{"compound": "chalcopyrite MgGeSb2", "system": "Cr(Ge) defect", "method": "the study of a defect (r2SCAN+rVV10, against HSE06's band edges)", "defect's formation energy in mid-gap, under the growth that favours it [eV]": 1.33}
{"compound": "ordered Mg0.5Zn0.5Se", "space_group": "No. 115", "system": "Ag(Mg) defect", "method": "the study of a defect (r2SCAN+rVV10, against HSE06's band edges, with one trapped carrier's self-interaction removed)", "defect's formation energy in mid-gap, under the growth that favours it [eV]": 0.40}
{"compound": "Y3Sb5O12", "space_group": "No. 217", "system": "N(O) defect", "method": "the study of a defect (r2SCAN, against HSE06's band edges, with one trapped carrier's self-interaction removed)", "defect's formation energy in mid-gap, under the growth that favours it [eV]": 2.12}
{"compound": "Sc2TiO5", "space_group": "No. 36", "system": "Bi(Ti) defect", "method": "the study of a defect (r2SCAN, against HSE06's band edges)", "defect's formation energy in mid-gap, under the growth that favours it [eV]": 1.91}